Calculations on FeAl3O6 [R3] with r²SCAN+U yield a bulk elastic modulus of 244 GPa.